## Re2Sb4O13 (space group P21/c, no. 14)
r2SCAN+rVV10 results
magnetic moment: 0.00 μB per formula unit

## V2Mo3Ge2Si (space group Ibam, no. 72)
GGA-PBE results
magnetic moment: 0.00 μB per formula unit

## Mn2Ni2Sb (space group P3m1, no. 156)
r2SCAN meta-GGA results
magnetic moment: 9.0 μB per formula unit

## V8Zn (space group I4/mmm, no. 139)
r2SCAN meta-GGA results
magnetic moment: 0.00 μB per formula unit

## PdSn3V16O48 (space group P2, no. 3)
r2SCAN meta-GGA results
magnetic moment: 0.00 μB per formula unit

## NbV3Ru4 (space group P4/mmm)
r2SCAN meta-GGA results
magnetic moment: 0.00 μB per formula unit

## Mg5MnI12 (space group C2/m, no. 12)
r2SCAN+U+rVV10 results
magnetic moment: 0.00 μB per formula unit

## Sr3HfMn2O9 (space group P-3m1, no. 164)
PBEsol+U results
magnetic moment: 0.00 μB per formula unit

## Zr3ON (space group R-3, no. 148)
r2SCAN meta-GGA results
magnetic moment: 0.00 μB per formula unit

## K2ReF6 (space group P42/mnm)
r2SCAN meta-GGA results
magnetic moment: 3.00 μB per formula unit

## NiTiSiO5 (space group Cc, no. 9)
r2SCAN+U results
remark: the magnetic order is undecided
magnetic moment: 0.00 μB per formula unit

## U2AsP (space group R-3m, no. 166)
r2SCAN+rVV10 results
magnetic moment: 0.00 μB per formula unit